Calculated properties

Q: What does LDA give for Al4Eu (space group I4/mmm, no. 139)?
A: The net moment is 6.93 μB/formula unit.